Computed values

Within r2SCAN, La2Pd3Zn (Fmmm, orthorhombic) is found to have a zinc 3d occupation number per atom of 9.9 and a Zn 3d-band center vs. EF (occupied states) of -7.49 eV.

Within r2SCAN, Li3AmS3 (R-3, rhombohedral) is found to have an americium 6d occupation number per atom of 2.0, an americium 5f occupation number per atom of 6.4, an Am 5f-band center vs. EF (occupied states) of -0.81 eV, a sulfur 3p occupation number per atom of 4.9 and a S 3p-band center vs. EF (occupied states) of -2.50 eV.

Mg14HfNb (Amm2, orthorhombic) was studied in r2SCAN, where its hafnium 5d occupation number per atom equals 3.7, its Hf 5d-band center vs. EF (occupied states) equals -1.26 eV, its niobium 4d occupation number per atom equals 5.0 and its Nb 4d-band center vs. EF (occupied states) equals -1.25 eV.

Within r2SCAN+U+rVV10, W6PCl17 (C2, monoclinic) is found to have a tungsten 5d occupation number per atom of 4.5, a mean energy of the filled tungsten 5d states measured from the valence band edge of -3.47 eV, a phosphorus 3p occupation number per atom of 3.7, a mean energy of the filled phosphorus 3p states measured from the valence band edge of -4.00 eV, a chlorine 3p occupation number per atom of 5.3 and a mean energy of the filled chlorine 3p states measured from the valence band edge of -3.29 eV.

Pd2GeSi (P21/m) was studied in r2SCAN, where its palladium 4d occupation number per atom equals 9.2, its Pd 4d-band center vs. EF (occupied states) equals -4.34 eV, its germanium 4s occupation number per atom equals 1.5, its Ge 4s-band center vs. EF (occupied states) equals -8.96 eV, its germanium 4p occupation number per atom equals 2.7 and its Ge 4p-band center vs. EF (occupied states) equals -4.05 eV.

Ba2AuSe (Cmcm, orthorhombic) was studied in r2SCAN+rVV10, where its barium 5p occupation number per atom equals 6.0, its Ba 5p-band center vs. EF (occupied states) equals -14.43 eV, its gold 5d occupation number per atom equals 9.8, its Au 5d-band center vs. EF (occupied states) equals -4.70 eV, its selenium 4p occupation number per atom equals 5.5 and its Se 4p-band center vs. EF (occupied states) equals -3.50 eV.

Within r2SCAN+rVV10, La7Bi2SbN2 (I4/mmm, tetragonal) is found to have a bismuth 6p occupation number per atom of 3.8, a Bi 6p-band center vs. EF (occupied states) of -2.54 eV, an antimony 5s occupation number per atom of 1.5, a Sb 5s-band center vs. EF (occupied states) of -9.63 eV, an antimony 5p occupation number per atom of 3.5 and a Sb 5p-band center vs. EF (occupied states) of -3.00 eV.

La10Os2Br15 (P-1, triclinic) was studied in r2SCAN+rVV10, where its bromine 4p occupation number per atom equals 5.3 and its mean energy of the filled bromine 4p states measured from the valence band edge equals -5.14 eV.